First-principles data

germanium oxide (GeO$_{2}$) (C2, monoclinic) was studied in DFT-r2SCAN, where its C$_{44}$ equals 17.5 GPa, its C$_{55}$ equals 20.3 GPa, its C$_{66}$ equals 12.6 GPa, its C$_{15}$ equals 0.0 GPa, its C$_{25}$ equals -9.0 GPa and its C$_{35}$ equals -3.4 GPa.

half-Heusler VCoGe was studied in DFT-r2SCAN, where its C$_{11}$ equals 321 GPa, its C$_{12}$ equals 130 GPa and its C$_{44}$ equals 103 GPa.

Ca$_{2}$Cu$_{3}$P$_{4}$ (Ibam, orthorhombic) was studied in DFT-r2SCAN, where its C$_{11}$ equals 138 GPa, its C$_{12}$ equals 60.3 GPa, its C$_{13}$ equals 54.7 GPa, its C$_{22}$ equals 135 GPa, its C$_{23}$ equals 54.5 GPa and its C$_{33}$ equals 167 GPa.

Within DFT-r2SCAN, Sc$_{3}$Ru$_{3}$Ge$_{2}$As (P$\bar{6}$2m, hexagonal) is found to have a C$_{11}$ of 292 GPa, a C$_{12}$ of 104 GPa, a C$_{13}$ of 110 GPa, a C$_{33}$ of 236 GPa and a C$_{44}$ of 108 GPa.